Simulation summary

## Sr4Nb25O40 (space group P2/m)
r²SCAN, from the optical spectrum results
intraband plasma energy ħω_p: 1.91 eV

## Sr2RuNbO6 (space group I4/m)
r²SCAN, from the optical spectrum results
intraband plasma energy ħω_p: 2.20 eV

## InCa3Li (space group Cmcm, No. 63)
r²SCAN, from the optical spectrum results
intraband plasma energy ħω_p: 2.76 eV

## Sc4CSb2 (space group I4/mmm)
r²SCAN, from the optical spectrum results
intraband plasma energy ħω_p: 2.66 eV

## MoLa2N3 (space group Immm, No. 71)
r²SCAN, from the optical spectrum results
intraband plasma energy ħω_p: 3.46 eV